Computed values

At the r2SCAN level, Na$_2$ZnPt$_2$O$_6$ in No. 12 (T = 600 K) shows a median speed of the phonons responsible for heat conduction along the easiest heat-flow direction of 2.7 km/s and a median lifetime of heat-carrying phonons along the direction of highest thermal conductivity of 3.4 ps.

At the r2SCAN level, Ca2CuZn2As3 in P63/mmc (at 300 K) shows a median speed of the phonons responsible for heat conduction along the easiest heat-flow direction of 2.0 km/s and a median lifetime of heat-carrying phonons along the direction of highest thermal conductivity of 8.8 ps.

According to r2SCAN, BaGeN2 in Cmce (at 600 K) has a median speed of the phonons responsible for heat conduction along the easiest heat-flow direction of 2.3 km/s and a median lifetime of heat-carrying phonons along the direction of highest thermal conductivity of 1.5 ps.

At the r2SCAN+U level, gillespite-type SrCrSi$_4$O$_{10}$ (T = 300 K) shows a median speed of heat-carrying phonons along the lowest-κ direction of 2.0 km/s.

At the r2SCAN level, BiScO$_4$ in No. 65 (T = 300 K) shows a median speed of heat-carrying phonons along the lowest-κ direction of 2.3 km/s and a median lifetime of heat-carrying phonons along the direction of lowest thermal conductivity of 17 ps.

According to r2SCAN+rVV10, CrPS$_4$ in No. 12 (T = 600 K) has a median speed of heat-carrying phonons along the lowest-κ direction of 1.6 km/s and a median lifetime of heat-carrying phonons along the direction of lowest thermal conductivity of 19 ps.

According to r2SCAN+rVV10, orthorhombic GeS$_2$ (T = 300 K) has a median speed of heat-carrying phonons along the lowest-κ direction of 1.2 km/s and a median lifetime of heat-carrying phonons along the direction of lowest thermal conductivity of 9.7 ps.

At the r2SCAN+U level, CuMn(PO$_4$)$_2$ in No. 11 (T = 600 K) shows a median speed of the phonons responsible for heat conduction along the easiest heat-flow direction of 2.2 km/s and a median lifetime of heat-carrying phonons along the direction of highest thermal conductivity of 0.63 ps.

At the r2SCAN+rVV10 level, AcBrClF in No. 160 (T = 600 K) shows a median speed of the phonons responsible for heat conduction along the easiest heat-flow direction of 1.9 km/s and a median lifetime of heat-carrying phonons along the direction of highest thermal conductivity of 2.9 ps.

According to r2SCAN+rVV10, InSiTe3 in C2/m (at 300 K) has a median speed of heat-carrying phonons along the lowest-κ direction of 1.4 km/s and a median lifetime of heat-carrying phonons along the direction of lowest thermal conductivity of 83 ps.

At the r2SCAN+rVV10 level, Mn3SbTe3 in P63/m (at 300 K) shows a median speed of the phonons responsible for heat conduction along the easiest heat-flow direction of 1.1 km/s and a median lifetime of heat-carrying phonons along the direction of highest thermal conductivity of 9.0 ps.

At the r2SCAN level, CuWO4 in P-1 (at 300 K) shows a median speed of heat-carrying phonons along the lowest-κ direction of 1.5 km/s and a median lifetime of heat-carrying phonons along the direction of lowest thermal conductivity of 16 ps.

According to r2SCAN+rVV10, AlSe in P63/mmc (at 600 K) has a median speed of the phonons responsible for heat conduction along the easiest heat-flow direction of 2.1 km/s and a median lifetime of heat-carrying phonons along the direction of highest thermal conductivity of 17 ps.

At the r2SCAN level, Y3SbO3 in C2/m (at 300 K) shows a median speed of heat-carrying phonons along the lowest-κ direction of 1.6 km/s and a median lifetime of heat-carrying phonons along the direction of lowest thermal conductivity of 7.7 ps.

According to r2SCAN+U, U$_2$(C$_2$O$_4$)F$_6$·2H$_2$O in No. 15 (T = 300 K) has a median group velocity v$_g$ of the heat carriers of 2.6 km/s.

At the r2SCAN level, La$_2$SnS$_5$ in No. 55 (T = 300 K) shows a median speed of the phonons responsible for heat conduction along the easiest heat-flow direction of 2.1 km/s and a median lifetime of heat-carrying phonons along the direction of highest thermal conductivity of 5.1 ps.